Computed values

HSE06 gives Sc2Ga2InN5 (Immm) a conventional cell volume of 217.0 Å³, a number of atoms in the cell of 20 and a volume per atom of 10.85 Å³.
r2SCAN predicts that MgCu3 (Pmmn) has a unit-cell volume (8 atoms) of 103.8 Å³ and a volume per atom of 12.98 Å³.
rigid-ion Morse (force field) predicts that MgZn5O6 (R3) has a cell volume V (hexagonal axes, Z = 3) of 421.2 Å³.
BEEF-vdW gives AgScS2 (P-4m2) a unit cell volume (4 atoms) of 100.2 Å³.
r2SCAN predicts that MgZrBr3 (C2/m) has a cell volume V (20 atoms) of 580.0 Å³ and a volume per atom of 29.00 Å³.
r2SCAN+U predicts that Mn2FeSbO6 (R3) has a cell volume V (hexagonal axes) of 340.5 Å³ and a number of formula units Z of 3.
r2SCAN gives PbSiO3 (Pnma) a unit-cell volume of 304.8 Å³ and a number of atoms in the cell of 20.
SevenNet-l3i5 (machine-learned potential) gives CoAuTl2Al2 (R-3m) a cell volume V (hexagonal axes, Z = 3) of 376.4 Å³.
r2SCANh gives ilmenite-type TiSnO3 (R-3) a volume of the unit cell (hexagonal axes, 30 atoms) of 483.0 Å³.
GFN1-xTB (tight binding) predicts that Ga4P3Sb (Amm2) has a unit cell volume of 382.8 Å³ and a number of formula units Z of 2.
PET-OMat-S (machine-learned potential) predicts that Ti2TaWCo8 (P3m1) has a unit cell volume (12 atoms) of 146.8 Å³.
PBE+D3(BJ) gives NbSnS2Se2 (P3m1) a unit cell volume (6 atoms) of 127.6 Å³.